When Tl2CdO2Cl4 (space group Cm) is calculated with r²SCAN+rVV10, the volume of the conventional unit cell is 389.7 Å³ and the number of formula units Z is 2. We ran hybrid DFT (HSE06) on Pb2SnGeTe4 (space group P1) and found that its unit cell volume is 260.0 Å³ and its number of formula units Z is 1. When W2AgRh intermetallic (space group Pmm2) is calculated with DFT-LDA, the unit cell volume is 59.08 Å³ and the number of atoms in the cell is 4. We ran PET-OMAD-S (machine-learned potential) on 10H-SiC (space group P3m1) and found that its unit cell volume (20 atoms) is 207.0 Å³. We ran PET-OMat-S (machine-learned potential) on Ge3Si (space group R-3m) and found that its volume of the conventional unit cell (hexagonal axes) is 549.8 Å³, its number of formula units Z is 6 and its volume per atom is 22.91 Å³. We ran DFT (r2SCAN) on the tungsten platinum germanide WPtGe (space group Pnma) and found that its volume of the unit cell (12 atoms) is 182.4 Å³ and its volume per atom is 15.20 Å³. We ran r²SCANh on Zn16ReP7N24 (space group Cm) and found that its unit-cell volume (96 atoms) is 1020 Å³. We ran DFT (PBE) on Ba3Al5 (space group P63/mmc) and found that its unit-cell volume (Z = 2) is 468.2 Å³. We ran hybrid DFT (HSE06) on CsI2Br (space group Pnma) and found that its unit cell volume is 760.7 Å³ and its number of formula units Z is 4. We ran DFT (r2SCAN) on BiOF (space group P-62m) and found that its volume of the conventional unit cell (Z = 3) is 124.2 Å³. When Ca3La3Rh3PdPt2 (space group C2) is calculated with HISS, the volume of the unit cell (24 atoms) is 564.2 Å³ and the volume per atom is 23.51 Å³. We ran DFT (PBEsol) on Sc2CuAuGa2 intermetallic (space group Pmc2_1) and found that its cell volume V is 203.2 Å³ and its number of formula units Z is 2. We ran PET-MAD-S 1.6 (machine-learned potential) on the beryllium lanthanum phosphide Be3La2P4 (space group P-6m2) and found that its cell volume V is 200.8 Å³ and its number of formula units Z is 1. We ran PET-OMat-S (machine-learned potential) on InN (space group P42/mnm) and found that its unit cell volume is 134.7 Å³ and its number of formula units Z is 4. We ran PET-OMat-S (machine-learned potential) on GaN (space group R-3m) and found that its unit cell volume (hexagonal axes) is 148.1 Å³ and its number of formula units Z is 6. We ran DFT (PBEsol) on TiNb5Ir2 intermetallic (space group P-4m2) and found that its volume of the unit cell is 131.3 Å³, its number of formula units Z is 1 and its volume per atom is 16.41 Å³. When V4CN3 (space group Cmm2) is calculated with DFT (r2SCAN), the cell volume V is 138.3 Å³, the number of atoms in the cell is 16 and the volume per atom is 8.645 Å³. When Pb6HgSe3Te4 (space group R3m) is calculated with DFT (r2SCAN), the cell volume (hexagonal axes) is 1741 Å³ and the number of formula units Z is 3. When Sc6AsPS4 (space group C2/m) is calculated with DFT (r2SCAN), the unit-cell volume (Z = 2) is 440.5 Å³. We ran DFT (r2SCAN) on Sc2Zr3Ru2 (space group C2/m) and found that its conventional cell volume is 290.6 Å³ and its number of formula units Z is 2. When the gadolinium rhenium oxide Gd3ReO7 (space group Cmcm) is calculated with DFT (r2SCAN), the volume of the unit cell (Z = 4) is 581.7 Å³. When the magnesium mercury telluride MgHgTe2 (space group P3m1) is calculated with r²SCAN+rVV10, the volume of the conventional unit cell is 136.4 Å³, the number of atoms in the cell is 4 and the volume per atom is 34.10 Å³. We ran PET-OMat-S (machine-learned potential) on CoAu4Cu5 (space group P3m1) and found that its cell volume is 146.1 Å³ and its number of formula units Z is 1. When Sr2PbSi3O9 (space group P-1) is calculated with DFT (r2SCAN), the unit cell volume is 434.7 Å³ and the number of formula units Z is 2. We ran DFT (r2SCAN) on ScZrNi4B4C2 (space group P4mm) and found that its cell volume (12 atoms) is 120.7 Å³ and its volume per atom is 10.06 Å³. We ran DFT (r2SCAN) on the barium lanthanum iron oxide Ba2LaFeO6 (space group Fm-3m) (remark: not the ground state) and found that its unit cell volume (Z = 4) is 591.0 Å³ and its volume per atom is 14.77 Å³. When TaNb3Mo3Al intermetallic (space group R3) is calculated with MACE-MPA-0 (machine-learned potential), the cell volume (hexagonal axes) is 407.9 Å³ and the number of atoms in the cell is 24. When Cs3TeO4F (space group P-43m) is calculated with hybrid DFT (HSE06), the unit cell volume (9 atoms) is 241.0 Å³. We ran PET-OMat-S (machine-learned potential) on the iron cobalt tin silicide Fe8Co2SnSi (space group I4/mmm) and found that its cell volume is 288.6 Å³ and its number of atoms in the cell is 24. We ran BLYP on PtPb intermetallic (space group P6_3/mmc) and found that its conventional cell volume is 100.6 Å³ and its number of formula units Z is 2. We ran PET-OMat-S (machine-learned potential) on B3PAsSb (space group Imm2) and found that its volume of the unit cell is 174.8 Å³, its number of atoms in the cell is 12 and its volume per atom is 14.57 Å³. We ran CHGNet 0.3.0 (machine-learned potential) on the strontium manganese fluoride SrMn2F6 (space group C2/m) (remark: not the ground state) and found that its unit cell volume (18 atoms) is 297.5 Å³ and its volume per atom is 16.53 Å³.